According to r²SCAN+rVV10, tetragonal cadmium beryllium selenide CdBeSe2 (space group P-4m2, No. 115) has a volume of the conventional unit cell (Z = 1) of 88.92 Å³.
At the DFT-r2SCAN level, rhombohedral ZnGeSiO5 (space group R3m, No. 160) shows a volume of the conventional unit cell (hexagonal axes, Z = 3) of 306.0 Å³.
At the SevenNet-l3i5+D3(BJ) (machine-learned potential) level, monoclinic KBrI6 (space group C2/m, No. 12) shows a volume of the conventional unit cell of 710.6 Å³ and a number of atoms in the cell of 16.
According to PET-OMat-S (machine-learned potential), tetragonal WPd6Ga intermetallic (space group P4/mmm, No. 123) has a volume of the conventional unit cell of 121.3 Å³, a number of formula units Z of 1 and a volume per atom of 15.16 Å³.
According to MS-B86bl, V4SiSe8 (space group F-43m) has a volume of the conventional unit cell of 1105 Å³ and a number of formula units Z of 4.
At the SevenNet-l3i5 (machine-learned potential) level, orthorhombic hafnium tin oxide HfSn3O8 (space group Pmmm, No. 47) shows a volume of the conventional unit cell of 134.9 Å³ and a number of formula units Z of 1.
According to r²SCAN+rVV10, hcp Cd has a volume of the conventional unit cell (2 atoms) of 42.82 Å³.
According to DFT-r2SCAN, rhombohedral beryllium cadmium zinc selenide Be2CdZnSe4 (space group R3m, No. 160) has a volume of the conventional unit cell (hexagonal axes, 24 atoms) of 510.5 Å³.
At the DFT-r2SCAN level, famatinite-type In0.75Ga0.25As shows a volume of the conventional unit cell of 431.2 Å³, a number of atoms in the cell of 16 and a volume per atom of 26.95 Å³.
At the DFT-HSE06 level, tetragonal niobium ruthenium silicide NbRuSi2 (space group P4/nmm, No. 129) shows a volume of the conventional unit cell (Z = 2) of 118.1 Å³.
At the DFT-PBEsol level, SrCaHf2O6 (space group Pmc21) shows a volume of the conventional unit cell of 260.5 Å³ and a number of formula units Z of 2.
According to SOGGA11, tetragonal Ta4RhNi intermetallic (space group I422, No. 97) has a volume of the conventional unit cell of 201.4 Å³ and a number of formula units Z of 2.
According to DFT-PBEsol, tetragonal tin carbide SnC (space group P-4m2, No. 115) has a volume of the conventional unit cell (8 atoms) of 135.4 Å³.
According to DFT (LDA), rock-salt CsI has a volume of the conventional unit cell (8 atoms) of 417.0 Å³ and a volume per atom of 52.12 Å³.
At the vdW-DF2 level, Fe2P-type Pd2Ge shows a volume of the conventional unit cell of 154.9 Å³ and a number of formula units Z of 3.
According to r²SCAN+rVV10, orthorhombic zinc chromium sulfide Zn2CrS4 (space group Pnnm, No. 58) has a volume of the conventional unit cell of 252.3 Å³, a number of formula units Z of 2 and a volume per atom of 18.02 Å³.